According to PET-OMat-S (machine-learned potential), ZrWC₂ (zirconium tungsten carbide) (P6̄m2, no. 187) has a unit cell volume of 45.94 Å³, a number of formula units Z of 1 and a volume per atom of 11.48 Å³.

At the PET-OMat-S (machine-learned potential) level, Co₃Ru₂PtSi₃ (cobalt ruthenium platinum silicide) (Amm2, no. 38) shows a volume of the unit cell (18 atoms) of 237.0 Å³.

At the PET-MAD-S 1.6 (machine-learned potential) level, Al6Sb5As (Pm) shows a unit cell volume (Z = 1) of 340.5 Å³.

According to rigid-ion Morse (force field), spinel manganese ferrite (remark: not the ground state) has a cell volume V of 604.2 Å³ and a number of atoms in the cell of 56.